compound & space group & method & lattice specific heat at 298 K in the harmonic approximation (r2SCAN) [J/(mol K)] \\
\hline
Mg$_3$B$_4$O & R$\bar{3}$m, No. 166 & r2SCAN+rVV10, harmonic, at constant volume & 132.8 \\